First-principles data

When LuCuCd2Se4 (#160) is calculated with phonons at Γ and the response to a field (r2SCAN+rVV10), the static permittivity, as AMSET was given it is 12.6 and the polar phonon's effective energy is 23 meV.

We ran phonons at Γ and the response to a field (r2SCAN) on CsCuO2 (#63) and found that its static permittivity, as AMSET was given it is 6.9 and its polar phonon's effective energy is 20 meV.